Simulation summary

We ran HSE06 + spin-orbit coupling on the InP/In0.9375Al0.0625As0.1875P0.8125 heterojunction, (110) orientation, at the in-plane lattice constant of InAs and found that its barrier height for electrons going from InP to In0.9375Al0.0625As0.1875P0.8125 is 0.005 eV, its barrier height for holes going from InP to In0.9375Al0.0625As0.1875P0.8125 is -0.056 eV, its calculated E_g(InP) is 0.844 eV and its calculated E_g(In0.9375Al0.0625As0.1875P0.8125) is 0.792 eV.
When the (110) surface of Mg8La (space group I4/mmm) (20.3 Å film) is calculated with DFT-HSE06, the work function φ is 3.34 eV.